Calculated properties

We ran PBE+D3(BJ) on ordered In$_{0.25}$Ga$_{0.75}$S (P3m1) and found that its unit cell volume is 180.8 Å³ and its number of atoms in the cell is 8.

When w-boron nitride is calculated with r2SCAN meta-GGA, the unit cell volume (Z = 2) is 23.65 Å³.

We ran r2SCAN meta-GGA on Pt (Fm-3m) and found that its unit cell volume (4 atoms) is 61.63 Å³.

When IrPTe (P2$_{1}$3) is calculated with r2SCAN meta-GGA, the unit cell volume is 223.0 Å³, the number of atoms in the cell is 12 and the volume per atom is 18.58 Å³.

We ran DFT (PBEsol) on Al2InN3 (Cmc21) and found that its unit cell volume is 287.7 Å³ and its number of atoms in the cell is 24.

When SmHfSi (I4/mmm) is calculated with MACE-MPA-0 (machine-learned potential), the unit cell volume (Z = 4) is 277.4 Å³.

When Li$_{2}$AgAsS$_{4}$ (I$\bar{4}$2m) is calculated with HSE06 hybrid DFT, the unit cell volume is 335.3 Å³ and the number of atoms in the cell is 16.

When CsTaF$_{6}$ (cesium hexafluorotantalate) (R$\bar{3}$) is calculated with r2SCAN meta-GGA, the unit cell volume (hexagonal axes, Z = 3) is 436.8 Å³ and the volume per atom is 18.20 Å³.

We ran PBEsol+D3 on Cs4AuCuAs2 (C2/m) and found that its unit cell volume is 519.4 Å³ and its number of atoms in the cell is 16.

We ran r2SCAN meta-GGA on RbMnAtO6 (P312) and found that its unit cell volume (9 atoms) is 149.0 Å³ and its volume per atom is 16.55 Å³.

When Co3Ni3GeSi5 (Pmm2) is calculated with PET-OMat-S (machine-learned potential), the unit cell volume (Z = 1) is 140.4 Å³ and the volume per atom is 11.70 Å³.

When SnHg$_{2}$ZnTe$_{4}$ (P$\bar{4}$m2) is calculated with DFT (PBEsol), the unit cell volume (8 atoms) is 279.3 Å³.

When AgSbH$_{4}$F$_{2}$ (I4/mmm) is calculated with SevenNet-0 (machine-learned potential), the unit cell volume (16 atoms) is 242.4 Å³.

We ran r2SCAN meta-GGA on Na2CuP (P63/mmc) and found that its unit cell volume (Z = 2) is 144.8 Å³ and its volume per atom is 18.10 Å³.

We ran r2SCAN meta-GGA on CeAc3O6 (P3m1) and found that its unit cell volume (Z = 1) is 176.9 Å³.

We ran r2SCAN meta-GGA on Ag3ScI6 (P31m) and found that its unit cell volume is 378.5 Å³ and its number of atoms in the cell is 10.

When CsKLi$_{2}$Te$_{2}$ (P4mm) is calculated with r2SCAN+rVV10, the unit cell volume is 196.0 Å³ and the number of formula units Z is 1.

We ran SevenNet-l3i5 (machine-learned potential) on ordered Zr$_{0.25}$Ti$_{0.75}$N (Pm$\bar{3}$m) and found that its unit cell volume is 83.13 Å³ and its number of atoms in the cell is 8.

We ran DFT (PBEsol) on CoNi$_{3}$Sn$_{4}$ (R3) and found that its unit cell volume (hexagonal axes) is 374.3 Å³, its number of atoms in the cell is 24 and its volume per atom is 15.60 Å³.

When vacancy-ordered double perovskite cesium hexachloroplatinate is calculated with PET-OMat-S (machine-learned potential), the unit cell volume is 1185 Å³ and the number of atoms in the cell is 36.

We ran HSEsol on Ag$_{24}$BiO$_{4}$(PO$_{4}$)$_{7}$ (I23) and found that its unit cell volume (128 atoms) is 1734 Å³.

When Zn2Si2SbP3 (C2) is calculated with r2SCAN meta-GGA, the unit cell volume (16 atoms) is 332.6 Å³.

When Tb$_{2}$CoGa$_{12}$ (P4/nbm) is calculated with DFT (PBE), the unit cell volume (Z = 2) is 555.6 Å³ and the volume per atom is 18.52 Å³.

We ran DFT (PBE) on Ga$_{4}$AlSb$_{5}$ (Imm2) and found that its unit cell volume is 601.3 Å³ and its number of formula units Z is 2.

When SiC$_{3}$ (P$\bar{4}$m2) is calculated with PET-OMat-S (machine-learned potential), the unit cell volume is 32.40 Å³, the number of formula units Z is 1 and the volume per atom is 8.100 Å³.

We ran r2SCAN+D4 on PrIrCl (R$\bar{3}$m) and found that its unit cell volume (hexagonal axes, 18 atoms) is 468.0 Å³ and its volume per atom is 26.00 Å³.

We ran r2SCAN meta-GGA on NaAgN$_{2}$O$_{6}$ (R$\bar{3}$) and found that its unit cell volume (hexagonal axes) is 373.4 Å³ and its number of atoms in the cell is 30.

We ran GFN1-xTB (tight binding) on Ga3SbN4 (P-43m) and found that its unit cell volume is 108.6 Å³ and its number of formula units Z is 1.

When LaIn$_{2}$ (Fd$\bar{3}$m) is calculated with HSE06 hybrid DFT, the unit cell volume is 655.4 Å³ and the number of atoms in the cell is 24.

When Zr$_{4}$GaC$_{3}$ (P6$_{3}$/mmc) is calculated with r2SCAN meta-GGA, the unit cell volume is 241.1 Å³ and the number of formula units Z is 2.

When cubic perovskite rubidium magnesium fluoride (Pm$\bar{3}$m) is calculated with DFT (PBE), the unit cell volume is 70.07 Å³ and the number of formula units Z is 1.

When AcPd2Pb (Pmma) is calculated with r2SCAN meta-GGA, the unit cell volume is 196.1 Å³ and the number of formula units Z is 2.